## a-W-Al (30 at.% Al, balance W)
r²SCAN results
remark: a learned potential made the glass; some cells are partly ordered; this method failed its lab check
total thermal conductivity (100 K): 1.65 W/(m K)
total thermal conductivity (150 K): 2.36 W/(m K)
total thermal conductivity (200 K): 3.05 W/(m K)
total thermal conductivity (250 K): 3.76 W/(m K)
total thermal conductivity (400 K): 5.89 W/(m K)
total thermal conductivity (500 K): 7.34 W/(m K)